revPBE predicts that L12 LaPd3 (Pm-3m) has a unit-cell volume of 77.73 Å³ and a number of atoms in the cell of 4. WC gives PbCd4S5 (C2/m) a unit cell volume of 419.1 Å³ and a number of formula units Z of 2. r2SCAN gives KN$_2$(NH$_2$) (Cmme, #67) a conventional cell volume of 428.6 Å³ and a number of formula units Z of 4. PET-MAD-S 1.6 (machine-learned potential) gives ScHfN (P-6m2) a unit-cell volume of 91.83 Å³ and a number of atoms in the cell of 6. PET-OMAD-S (machine-learned potential) gives Au5Sn (R32) a volume of the conventional unit cell (hexagonal axes) of 320.5 Å³ and a number of atoms in the cell of 18. r2SCAN gives ZrVN2 (P3m1) a volume of the conventional unit cell of 124.9 Å³, a number of atoms in the cell of 12 and a volume per atom of 10.41 Å³. LDA gives CaB$_6$ (Pm$\bar{3}$m, #221) a volume of the conventional unit cell (7 atoms) of 68.32 Å³. PBEsol predicts that SrAg2SiS4 (I222) has a conventional cell volume (16 atoms) of 338.3 Å³. r2SCAN predicts that tetragonal Ca₂FeAgN (calcium iron silver nitride) (P4/mmm) has a volume of the unit cell of 93.90 Å³ and a number of atoms in the cell of 5. PET-OMat-S (machine-learned potential) predicts that B$_3$N$_2$P (I$\bar{4}$m2, #119) has a cell volume (12 atoms) of 92.19 Å³. r2SCAN+rVV10 predicts that C$_{15}$H$_{17}$N$_3$ (P$\bar{1}$, #2) has a cell volume of 611.1 Å³ and a number of formula units Z of 2. HSE06 predicts that LiInSiO$_4$ (Pnma, #62) has a cell volume V (Z = 4) of 309.4 Å³. LDA predicts that CsCl-type AuMg has a volume of the unit cell (2 atoms) of 33.51 Å³ and a volume per atom of 16.75 Å³. r2SCAN predicts that Sc$_3$OsC$_4$ (Immm, #71) has a unit cell volume of 184.5 Å³, a number of atoms in the cell of 16 and a volume per atom of 11.53 Å³. SevenNet-l3i5 (machine-learned potential) gives Ti$_3$Ir$_2$Pt (P4/mmm, #123) a unit cell volume of 92.45 Å³ and a number of atoms in the cell of 6. r2SCAN gives MnCo$_2$B$_4$ (Immm, #71) a cell volume (Z = 2) of 107.2 Å³. PBEsol predicts that HfZrSi$_4$ (P$\bar{1}$, #2) has a cell volume V of 193.0 Å³ and a number of formula units Z of 2. r2SCAN gives SrZrN$_2$ (R$\bar{3}$m, #166) a unit-cell volume (hexagonal axes, Z = 3) of 174.8 Å³ and a volume per atom of 14.57 Å³. HSE06 predicts that ordered In$_{0.5}$Sc$_{0.5}$N (P$\bar{6}$m2, #187) has a unit cell volume (4 atoms) of 56.08 Å³. r2SCAN+rVV10 gives HfSnN2 (R3m) a volume of the unit cell (hexagonal axes, Z = 3) of 185.2 Å³. PBEsol gives hexagonal ScHg₂Se₃F (P-6m2) a cell volume of 138.4 Å³ and a number of atoms in the cell of 7. r2SCAN gives SrPdSb (Cmcm, #63) a cell volume of 329.5 Å³, a number of formula units Z of 4 and a volume per atom of 27.46 Å³. PBEsol predicts that YNi$_4$Ge (Cmmm, #65) has a volume of the conventional unit cell (Z = 2) of 162.4 Å³. MACE-MPA-0 (machine-learned potential) predicts that In$_3$Ga$_2$ (C2/m, #12) (remark: doubtful) has a unit-cell volume of 240.0 Å³ and a number of formula units Z of 2.